Formula, Space group, System, Theory, Remark, Result
BaAl(BO3)F2, P-62c, -, r2SCAN, -, wavenumber of the most intense Raman band 471 cm⁻¹; percentage of the total Raman spectral area in the strongest line 34; Raman scattering efficiency S of the strongest mode 21 ×10⁻⁹ per cm per sr; Raman efficiency (total) 60 ×10⁻⁹ per cm per sr; Tr(ε∞)/3 2.67
Sc₂Pt₄GaAl, "P-3m1, No. 164", "(10-10) surface plane, terminated by half a layer of GaAl over ScPt₂", r2SCAN, -, mean surface energy γ 1.67 J/m^2; mean tensile surface stress τ (in-plane average) 0.7 N/m
SrGa3Al4, P4/mmm, -, r2SCAN, -, calculated bandgap 0.00 eV
Ag₆NiF₁₂, "R-3, No. 148", -, r2SCAN+U, -, plasma frequency 0.84 eV; rms electron group velocity at EF 1.04 ×10⁵ m/s; ρ0λ product 77.6 ×10⁻¹⁶ Ω m²; minimum unscreened plasma frequency 0.71 eV; largest principal plasma frequency 1.06 eV; ρλ along the most favorable axis 50.6 ×10⁻¹⁶ Ω m²
K₃CrW₂O₉, "P-3m1, No. 164", -, r2SCAN+U, -, formation enthalpy -2.30 eV atom⁻¹
HfPdAl₂, "P4/mmm, No. 123", -, r2SCAN, -, orbital-resolved DOS at EF for Hf 5d (eV⁻¹ per Hf atom) 0.53; orbital-resolved DOS at EF for Pd 4d (eV⁻¹ per Pd atom) 0.13; orbital-resolved DOS at EF for Al 3p (eV⁻¹ per Al atom) 0.17
Cu₁₅Nb₂V₃S₂₀, "P-42m, No. 111", -, r2SCAN, -, C11 101 GPa; C12 17.6 GPa; C13 17.6 GPa; C33 100 GPa; C44 21.2 GPa; C66 21.3 GPa
NbMo₂O₈, "P-3m1, No. 164", -, rev-vdW-DF2, -, formation enthalpy -2.30 eV atom⁻¹
MgZnCdSSe2, Cc, -, r2SCAN+SOC, doubtful: it includes the strain energy of another functional's geometry, formation enthalpy -1.07 eV atom⁻¹
La5PtSe4, I4/mmm, -, r2SCAN, -, critical temperature for superconductivity with Coulomb parameter μ* = 0.10 0.83 K; critical temperature for superconductivity with Coulomb parameter μ* = 0.16 0.24 K
Sr₂Mg₂P₃, "C2/m, No. 12", -, r2SCAN, -, "P rms displacement from equilibrium along a, ⟨u_a²⟩^(1/2), at 298 K 0.088 angstrom; RMS atomic displacement (P, b axis, 298 K) 0.092 angstrom; rms vibrational amplitude of phosphorus in the c direction at 298 K 0.086 angstrom"
"type-B CoSi₂ contact on Si(111), CoSi₂(111)∥Si(111), with Al dopant atoms on interfacial Si sites", -, 1.95·10¹⁴ at./cm², HSE06, an idealized interface; the same calculation in r2SCAN failed its lab check, n-type Schottky barrier ΦBn 0.73 eV; p-type Schottky barrier height 0.43 eV